[HSE06+SOC] Cu2 Mo1 Te4 (#121), holes: peak relaxation-time-normalized power factor at 600 K with S at least 100 μV K⁻¹ in absolute value = 16 ×10¹⁰ W/(m K² s)
[r2SCAN+SOC] LiGaO2 (Pna21), electrons: peak thermoelectric power factor per relaxation time at room temperature = 2.7 ×10¹⁰ W/(m K² s), peak thermoelectric power factor per relaxation time at 600 K = 7.4 ×10¹⁰ W/(m K² s), peak thermoelectric power factor per relaxation time at 900 K = 13 ×10¹⁰ W/(m K² s)
[r2SCAN+SOC] B2 O6 Sc1 Y1 (#148), holes: peak thermoelectric power factor per relaxation time at room temperature = 24 ×10¹⁰ W/(m K² s), peak thermoelectric power factor per relaxation time at 600 K = 38 ×10¹⁰ W/(m K² s), peak thermoelectric power factor per relaxation time at 900 K = 42 ×10¹⁰ W/(m K² s)
[HSE06+SOC] BaAg2GeSe2S2 (C2), electrons: peak thermoelectric power factor per relaxation time at room temperature = 5.2 ×10¹⁰ W/(m K² s), peak thermoelectric power factor per relaxation time at 600 K = 15 ×10¹⁰ W/(m K² s), peak thermoelectric power factor per relaxation time at 900 K = 26 ×10¹⁰ W/(m K² s)
[r2SCAN+SOC] half-Heusler ThPtSn, holes (remark: The undoped crystal's own electrons and holes change the coefficient by 10 μV/K or more up to 10¹⁸ per cm³ at 600 K and up to 10¹⁹ at 900 K, and the second set's often at heavier doping and lower temperature too. Those values hang on the gap, and on giving electrons and holes the same relaxation time. HSE06 gives these bands a gap of 0.95 eV): peak thermoelectric power factor per relaxation time at room temperature = 22 ×10¹⁰ W/(m K² s), peak thermoelectric power factor per relaxation time at 600 K = 56 ×10¹⁰ W/(m K² s), peak thermoelectric power factor per relaxation time at 900 K = 82 ×10¹⁰ W/(m K² s)
[HSE06+SOC] Ca1 F10 Te2 (#15), holes: peak thermoelectric power factor per relaxation time at room temperature = 7.8 ×10¹⁰ W/(m K² s), peak thermoelectric power factor per relaxation time at 600 K = 16 ×10¹⁰ W/(m K² s), peak thermoelectric power factor per relaxation time at 900 K = 20 ×10¹⁰ W/(m K² s)
[r2SCAN+SOC] 1T-TiS2 (P-3m1), holes (remark: The undoped crystal's own electrons and holes change the coefficient by 10 μV/K or more up to 10¹⁹ per cm³ at 300 K, up to 10²⁰ at 600 K and up to 10²⁰ at 900 K, and the second set's often at heavier doping and lower temperature too. Those values hang on the gap, and on giving electrons and holes the same relaxation time. r2SCAN usually makes a gap too narrow. HSE06 gives these bands a gap of 0.57 eV): peak relaxation-time-normalized power factor at room temperature with S at least 100 μV K⁻¹ in absolute value = 16 ×10¹⁰ W/(m K² s)
[r2SCAN+SOC] Ag2GeSiTe4 (Fmm2), holes (remark: The undoped crystal's own electrons and holes change the coefficient by 10 μV/K or more up to 10¹⁸ per cm³ at 300 K, up to 10¹⁹ at 600 K and up to 10²⁰ at 900 K, and the second set's often at heavier doping and lower temperature too. Those values, of which some even have their sign reversed, hang on the gap, and on giving electrons and holes the same relaxation time. r2SCAN usually makes a gap too narrow. HSE06 gives these bands a gap of 0.41 eV): peak relaxation-time-normalized power factor at room temperature with S at least 100 μV K⁻¹ in absolute value = 5.4 ×10¹⁰ W/(m K² s), peak relaxation-time-normalized power factor at 600 K with S at least 100 μV K⁻¹ in absolute value = 28 ×10¹⁰ W/(m K² s)
[HSE06+SOC] alpha-BeH2 (#72), CB electrons: peak relaxation-time-normalized power factor at room temperature with S at least 100 μV K⁻¹ in absolute value = 5.5 ×10¹⁰ W/(m K² s), peak relaxation-time-normalized power factor at 600 K with S at least 100 μV K⁻¹ in absolute value = 22 ×10¹⁰ W/(m K² s)
[r2SCAN+SOC] ordered Ba1.5Sr0.5Si (#26), CB electrons (remark: The undoped crystal's own electrons and holes change the coefficient by 10 μV/K or more up to 10¹⁸ per cm³ at 600 K and up to 10¹⁹ at 900 K, and the second set's often at heavier doping and lower temperature too. Those values hang on the gap, and on giving electrons and holes the same relaxation time. r2SCAN usually makes a gap too narrow. HSE06 gives these bands a gap of 0.60 eV): peak thermoelectric power factor per relaxation time at room temperature = 3.1 ×10¹⁰ W/(m K² s), peak thermoelectric power factor per relaxation time at 900 K = 20 ×10¹⁰ W/(m K² s)
[HSE06+SOC] spinel MgSc2S4, CB electrons: peak thermoelectric power factor per relaxation time at room temperature = 7.3 ×10¹⁰ W/(m K² s), peak thermoelectric power factor per relaxation time at 600 K = 27 ×10¹⁰ W/(m K² s), peak thermoelectric power factor per relaxation time at 900 K = 51 ×10¹⁰ W/(m K² s)
[r2SCAN+SOC] As4 Be1 Cd1 Sn2 (#82), holes (remark: The undoped crystal's own electrons and holes change the coefficient by 10 μV/K or more up to 10¹⁸ per cm³ at 600 K and up to 10¹⁹ at 900 K, and the second set's often at heavier doping and lower temperature too. Those values, of which some even have their sign reversed, hang on the gap, and on giving electrons and holes the same relaxation time. r2SCAN usually makes a gap too narrow. HSE06 gives these bands a gap of 0.77 eV): peak relaxation-time-normalized power factor at room temperature with S at least 100 μV K⁻¹ in absolute value = 6.2 ×10¹⁰ W/(m K² s), peak relaxation-time-normalized power factor at 600 K with S at least 100 μV K⁻¹ in absolute value = 27 ×10¹⁰ W/(m K² s)
[r2SCAN+SOC] Ca1 Hf4 O12 Sr3 (#6), CB electrons: peak relaxation-time-normalized power factor at room temperature with S at least 100 μV K⁻¹ in absolute value = 6.3 ×10¹⁰ W/(m K² s), peak relaxation-time-normalized power factor at 600 K with S at least 100 μV K⁻¹ in absolute value = 27 ×10¹⁰ W/(m K² s)
[HSE06+SOC] Ag2 B1 Ga1 O4 (#82), CB electrons: peak thermoelectric power factor per relaxation time at room temperature = 2.4 ×10¹⁰ W/(m K² s), peak thermoelectric power factor per relaxation time at 600 K = 6.7 ×10¹⁰ W/(m K² s), peak thermoelectric power factor per relaxation time at 900 K = 12 ×10¹⁰ W/(m K² s)
[r2SCAN+SOC] La3 N1 O1 S2 (#12), CB electrons: peak thermoelectric power factor per relaxation time at room temperature = 6.5 ×10¹⁰ W/(m K² s), peak thermoelectric power factor per relaxation time at 600 K = 17 ×10¹⁰ W/(m K² s), peak thermoelectric power factor per relaxation time at 900 K = 26 ×10¹⁰ W/(m K² s)
[HSE06+SOC] K1 N1 O2 (#8), CB electrons (remark: The electrons are so heavy that they may hop rather than move in bands, which the calculation assumes): peak thermoelectric power factor per relaxation time at room temperature = 13 ×10¹⁰ W/(m K² s), peak thermoelectric power factor per relaxation time at 600 K = 13 ×10¹⁰ W/(m K² s), peak thermoelectric power factor per relaxation time at 900 K = 11 ×10¹⁰ W/(m K² s)
[HSE06+SOC] chalcopyrite ZnGeSb2, CB electrons: peak thermoelectric power factor per relaxation time at room temperature = 14 ×10¹⁰ W/(m K² s), peak thermoelectric power factor per relaxation time at 600 K = 47 ×10¹⁰ W/(m K² s), peak thermoelectric power factor per relaxation time at 900 K = 82 ×10¹⁰ W/(m K² s)
[HSE06+SOC] In2 Te5 (#87), CB electrons: peak relaxation-time-normalized power factor at room temperature with S at least 100 μV K⁻¹ in absolute value = 18 ×10¹⁰ W/(m K² s)
[r2SCAN+SOC] ScNbNi2Sn2 (R3m), electrons (remark: The undoped crystal's own electrons and holes change the coefficient by 10 μV/K or more up to 10¹⁹ per cm³ at 600 K and up to 10²⁰ at 900 K, and the second set's often at heavier doping and lower temperature too. Those values hang on the gap, and on giving electrons and holes the same relaxation time. HSE06 gives these bands a gap of 0.60 eV): peak thermoelectric power factor per relaxation time at room temperature = 20 ×10¹⁰ W/(m K² s), peak thermoelectric power factor per relaxation time at 600 K = 46 ×10¹⁰ W/(m K² s), peak thermoelectric power factor per relaxation time at 900 K = 65 ×10¹⁰ W/(m K² s)
[r2SCAN+SOC] Ag6 Ca1 F8 (#148), holes (remark: The undoped crystal's own electrons and holes change the coefficient by 10 μV/K or more up to 10¹⁸ per cm³ at 600 K and up to 10¹⁹ at 900 K, and the second set's often at heavier doping and lower temperature too. Those values, of which some even have their sign reversed, hang on the gap, and on giving electrons and holes the same relaxation time. r2SCAN usually makes a gap too narrow. HSE06 gives these bands a gap of 2.36 eV; The holes are so heavy that they may hop rather than move in bands, which the calculation assumes): peak thermoelectric power factor per relaxation time at room temperature = 3.7 ×10¹⁰ W/(m K² s), peak thermoelectric power factor per relaxation time at 600 K = 3.2 ×10¹⁰ W/(m K² s), peak thermoelectric power factor per relaxation time at 900 K = 2.9 ×10¹⁰ W/(m K² s)
[HSE06+SOC] B6 P1 (#166), CB electrons: peak thermoelectric power factor per relaxation time at room temperature = 11 ×10¹⁰ W/(m K² s), peak thermoelectric power factor per relaxation time at 600 K = 29 ×10¹⁰ W/(m K² s), peak thermoelectric power factor per relaxation time at 900 K = 55 ×10¹⁰ W/(m K² s)
[r2SCAN+SOC] Al1 Mg2 N4 Ta1 (#31), holes: peak thermoelectric power factor per relaxation time at room temperature = 19 ×10¹⁰ W/(m K² s), peak thermoelectric power factor per relaxation time at 600 K = 37 ×10¹⁰ W/(m K² s), peak thermoelectric power factor per relaxation time at 900 K = 43 ×10¹⁰ W/(m K² s)
[HSE06+SOC] As2 O9 Zr2 (#12), holes: peak thermoelectric power factor per relaxation time at room temperature = 9.5 ×10¹⁰ W/(m K² s), peak thermoelectric power factor per relaxation time at 600 K = 18 ×10¹⁰ W/(m K² s), peak thermoelectric power factor per relaxation time at 900 K = 20 ×10¹⁰ W/(m K² s)
[r2SCAN+SOC] Bi1 Ca4 S1 Sb1 (#107), holes (remark: The undoped crystal's own electrons and holes change the coefficient by 10 μV/K or more up to 10¹⁸ per cm³ at 900 K, and the second set's often at heavier doping and lower temperature too. Those values hang on the gap, and on giving electrons and holes the same relaxation time. r2SCAN usually makes a gap too narrow): peak relaxation-time-normalized power factor at room temperature with S at least 100 μV K⁻¹ in absolute value = 2.6 ×10¹⁰ W/(m K² s)